Computed values

C6H11NO2 (space group Pna21) by MACE-MPA-0+D3(BJ) (machine-learned potential) (remark: doubtful: it relaxed to a cell whose proportions differ from the given one's by over 8%) -> unit cell volume (Z = 4) 700.3 Å³
W$_3$S$_5$Te (space group Cm) by PET-OMat-S+D3(BJ) (machine-learned potential) -> cell volume 342.0 Å³, number of formula units Z 2
CsAgC$_2$ (space group P4$_2$/mmc) by GGA-PBEsol -> unit cell volume 235.5 Å³, number of formula units Z 2
Nb2Pd9Pt (space group P4/mmm) by r²SCAN -> unit cell volume (12 atoms) 182.5 Å³